Simulation summary

Task: estimate the r2SCAN shifted to the HSE06 gap result for IrK2Te3O12 (C2/m, #12).
Answer: theoretical E_onset − E_g 0.23 eV, direct optical absorption onset E_onset at 10 μm⁻¹ 2.37 eV, linear absorption coefficient (direct transitions, 589 nm) 2.7 per μm and ideal solar cell efficiency η (thickness L = 0.5 μm, direct absorption) 21.1 %

Task: estimate the r2SCAN+rVV10 shifted to the HSE06 gap result for Ag2CeTl2Te4 (C2/m, #12).
Answer: theoretical E_onset − E_g 0.48 eV, direct optical absorption onset E_onset at 10 μm⁻¹ 1.61 eV, linear absorption coefficient (direct transitions, 589 nm) 29 per μm and ideal solar cell efficiency η (thickness L = 0.5 μm, direct absorption) 15.4 %

Task: estimate the r2SCAN+rVV10 shifted to the HSE06 gap result for VNbCu6Te8 (P-42m, #111).
Answer: theoretical E_onset − E_g 0.33 eV, direct optical absorption onset E_onset at 10 μm⁻¹ 1.90 eV, linear absorption coefficient (direct transitions, 589 nm) 28 per μm and ideal solar cell efficiency η (thickness L = 0.5 μm, direct absorption) 23.0 %

Q: What does r2SCAN+rVV10 shifted to the HSE06 gap give for GaBa2Se4 (P21/c, #14)?
A: The theoretical E_onset − E_g is 0.05 eV, the direct optical absorption onset E_onset at 10 μm⁻¹ is 3.78 eV, the linear absorption coefficient (direct transitions, 589 nm) is 1.2 per μm and the ideal solar cell efficiency η (thickness L = 0.5 μm, direct absorption) is 18.4 %.

Q: What does r2SCAN+rVV10 shifted to the HSE06 gap give for Ba2ZnPN (P21/m)?
A: The theoretical E_onset − E_g is 0.33 eV, the direct optical absorption onset E_onset at 10 μm⁻¹ is 2.18 eV, the linear absorption coefficient (direct transitions, 589 nm) is 4.6 per μm and the ideal solar cell efficiency η (thickness L = 0.5 μm, direct absorption) is 22.3 %.

Task: estimate the r2SCAN shifted to the HSE06 gap result for Cu6GeWS8 (P63mc, #186).
Answer: theoretical E_onset − E_g 0.02 eV, direct optical absorption onset E_onset at 10 μm⁻¹ 2.59 eV, linear absorption coefficient (direct transitions, 589 nm) 1.1 per μm and ideal solar cell efficiency η (thickness L = 0.5 μm, direct absorption) 20.0 %

Q: What does r2SCAN+U shifted to the HSE06 gap give for Co2Y5O12 (P1, #1)?
A: The theoretical E_onset − E_g is 0.03 eV, the direct optical absorption onset E_onset at 10 μm⁻¹ is 2.03 eV, the linear absorption coefficient (direct transitions, 589 nm) is 15 per μm and the ideal solar cell efficiency η (thickness L = 0.5 μm, direct absorption) is 26.2 %.

Task: estimate the r2SCAN+rVV10 shifted to the HSE06 gap result for In2Mg3S6 (R3, #146).
Answer: theoretical E_onset − E_g 0.49 eV, direct optical absorption onset E_onset at 10 μm⁻¹ 4.09 eV, linear absorption coefficient (direct transitions, 589 nm) 0.00 per μm and ideal solar cell efficiency η (thickness L = 0.5 μm, direct absorption) 5.1 %

Task: estimate the r2SCAN+rVV10 shifted to the HSE06 gap result for TlSbP2Se6 (P21, #4).
Answer: theoretical E_onset − E_g 0.17 eV, direct optical absorption onset E_onset at 10 μm⁻¹ 2.46 eV, linear absorption coefficient (direct transitions, 589 nm) 0.00 per μm and ideal solar cell efficiency η (thickness L = 0.5 μm, direct absorption) 16.8 %

Task: estimate the r2SCAN+rVV10 shifted to the HSE06 gap result for HgSmRbTe3 (Cmcm, #63) (remark: 4f levels left out).
Answer: theoretical E_onset − E_g 0.22 eV, direct optical absorption onset E_onset at 10 μm⁻¹ 2.59 eV, linear absorption coefficient (direct transitions, 589 nm) 4.4 per μm and ideal solar cell efficiency η (thickness L = 0.5 μm, direct absorption) 24.3 %

Task: estimate the r2SCAN shifted to the HSE06 gap result for AgBSe2 (I-42d, #122).
Answer: theoretical E_onset − E_g 0.27 eV, direct optical absorption onset E_onset at 10 μm⁻¹ 3.44 eV, linear absorption coefficient (direct transitions, 589 nm) 0.00 per μm and ideal solar cell efficiency η (thickness L = 0.5 μm, direct absorption) 6.8 %

Task: estimate the r2SCAN+rVV10 shifted to the HSE06 gap result for Ba3As2 (R-3c, #167).
Answer: theoretical E_onset − E_g 0.24 eV, direct optical absorption onset E_onset at 10 μm⁻¹ 2.07 eV, linear absorption coefficient (direct transitions, 589 nm) 13 per μm and ideal solar cell efficiency η (thickness L = 0.5 μm, direct absorption) 26.2 %